DFT results

[r2SCAN] MgPdCuAl (F-43m): shear modulus = 50.8 GPa, Young's modulus = 134 GPa, Poisson ratio = 0.32, density = 6.39 g/cm³, hydrostatic bulk modulus = 121 GPa, universal anisotropy index = 1.7